Task: estimate the r2SCAN+SOC result for free holes in Ga2CaP2 [#194] (remark: The undoped crystal's own electrons and holes change the coefficient by 10 μV/K or more up to 10¹⁸ per cm³ at 600 K and up to 10¹⁹ at 900 K, and the second set's often at heavier doping and lower temperature too. Those values hang on the gap, and on giving electrons and holes the same relaxation time. r2SCAN usually makes a gap too narrow. HSE06 gives these bands a gap of 0.76 eV).
Answer: Seebeck coefficient at 600 K (doping 1e+18 per cm³) 297 μV/K, Seebeck coefficient at 600 K (doping 1e+19 per cm³) 210 μV/K and Seebeck coefficient at 600 K (doping 1e+20 per cm³) 73 μV/K

Task: estimate the HSE result for PdTlLiO4 [#74].
Answer: calculated band gap 2.41 eV

Q: What does r²SCAN give for Ga3Ti7Hf3Sb3 [#189]?
A: The electrons per atom (filled shells, Hf 5d) is 3.2, the band centre from the Fermi level (filled shells, Hf 5d) is -2.13 eV, the electrons per atom (filled shells, Ti 3d) is 2.9, the band centre from the Fermi level (filled shells, Ti 3d) is -1.41 eV, the electrons per atom (filled shells, Ga 4s) is 1.2 and the band centre from the Fermi level (filled shells, Ga 4s) is -6.66 eV.

Q: What does HSE give for MnSn2TaO8 [Cmmm]?
A: The largest spin moment on one atom is 3.529 μB.

Task: estimate the TASK result for Sr3NF3 [Pm-3m].
Answer: hole mass (harmonic mean over directions) 0.627 m_e

Task: estimate the r2SCAN+rVV10 with HSE06 band edges result for WSe2(0001) deposited on RbBr(100).
Answer: valence offset (film less substrate) 1.39 eV and conduction offset (film less substrate) -2.56 eV

Q: What does r2SCAN+rVV10 give for GaPSe4 [#82] (at 600 K)?
A: The frequency below which heat is carried (50%) is 37 cm-1 and the frequency below which heat is carried (90%) is 85 cm-1.

Task: estimate the r2SCAN+rVV10 result for Sb4O5Cl2 [#14].
Answer: field gradient Vzz (Cl) 4.65 ×10²¹ V/m², field gradient's asymmetry (Cl) 0.68, quadrupole coupling size (Cl) 9.18 MHz and highest NQR line (Cl) 4.93 MHz

Task: estimate the DFT-LDA result for a 2D sheet of SnPbSe2 [#160] (2 layers).
Answer: calculated band gap 0.00 eV

Q: What does r²SCAN give for Hf3Rh5 deposited on AlN(000-1)?
A: The interface energy is 2.25 J/m².

Task: estimate the r²SCAN result for La2CaS4 [#122].
Answer: largest longitudinal e 0.43 C/m², largest longitudinal d 7.2 pC/N, largest shear d 15.0 pC/N, size of hydrostatic d 0.0 pC/N, largest longitudinal g 37.9 mV m/N and largest thickness coupling k2 0.9 %

Task: estimate the GGA-PBEsol result for CsPS2 [#166].
Answer: lowest optical phonon at the zone centre (negative if imaginary) -130.2 cm⁻¹

Q: What does r²SCAN give for Ti3La2Na2O10 [#139]?
A: The shear modulus is 67 GPa and the Young's modulus is 173 GPa.

Q: What does r²SCAN give for Ga4ZnCu3Y2 [#115]?
A: The unscreened plasma energy of free electrons is 5.81 eV, the least unscreened plasma energy over polarisations is 5.53 eV, the lowest plasmon is 13.96 eV, the plasmonic quality −ε1/ε2 at 633 nm is 0.50, the sunlight absorbed by an opaque piece is 37 % and the daylight through a 10 nm film is 35 %.

Q: What does r2SCAN+SOC give for conduction electrons in Ag2HfP2O8 [#147]?
A: The Seebeck coefficient at 600 K (doping 1e+18 per cm³) is -519 μV/K, the Seebeck coefficient at 600 K (doping 1e+19 per cm³) is -323 μV/K, the Seebeck coefficient at 600 K (doping 1e+20 per cm³) is -144 μV/K and the Seebeck coefficient at 600 K (doping 1e+21 per cm³) is -35 μV/K.

Q: What does r²SCAN give for SnTiIr2 [#139]?
A: The shear modulus is 101 GPa, the Young's modulus is 265 GPa, the Poisson ratio is 0.31, the density is 14.5 g/cm³, the hydrostatic bulk modulus is 237 GPa and the universal anisotropy index is 0.59.

Q: What does r2SCAN+rVV10 with HSE06 band edges give for Pnma NiGe(011) on P-3m1 CaCd2As2(10-11) (remark: this method failed a lab check: a barrier's change between two metals on one substrate)?
A: The electron barrier is 0.477 eV and the hole barrier is 0.428 eV.

Q: What does r²SCAN give for PdBa3Na2 [#65]?
A: The permittivity at 633 nm (ε1) is -6.8 and the permittivity at 633 nm (ε2) is 6.1.

Task: estimate the r²SCAN result for HfRuNiSi2 [Cccm].
Answer: density 9.141 g/cm³, mean distance to the nearest neighbour 2.400 Å, lattice constant a 5.368 Å, lattice constant b 9.511 Å, lattice constant c 5.613 Å and mean distance from the Ru site to its 4 nearest neighbours 2.326 Å

Q: What does r²SCAN give for the (201) Sc2TeO6 surface [#136]?
A: The surface energy is 1.48 J/m2.

Q: What does r2SCAN+rVV10 and r2SCAN give for In4Ba5Te4S7 [#44] (remark: signs depend on the cell's orientation)?
A: The piezoelectric strain coefficient (d15) is -5.2 pC/N, the piezoelectric strain coefficient (d24) is 20.7 pC/N, the piezoelectric strain coefficient (d31) is -4.6 pC/N, the piezoelectric strain coefficient (d32) is 0.6 pC/N and the piezoelectric strain coefficient (d33) is 4.8 pC/N.

Q: What does HSE give for Hf2Cu2SnSiAs2 [P-4m2]?
A: The calculated band gap is 0.00 eV.

Task: estimate the r2SCAN+U+rVV10 result for Cu3Zn(OH)6Cl2 [P-3m1].
Answer: field gradient Vzz (H) 3.88 ×10²¹ V/m², field gradient's asymmetry (H) 0.00, quadrupole coupling size (H) 0.268 MHz, highest NQR line (H) 0.201 MHz, field gradient Vzz (Cl) 3.47 ×10²¹ V/m² and field gradient's asymmetry (Cl) 0.00

Task: estimate the r2SCAN+rVV10 result for Cu2Mn2Sr3Sb4 [#164].
Answer: electrons per atom (filled shells, Sb 5p) 4.6 and band centre from the valence band top (filled shells, Sb 5p) -2.94 eV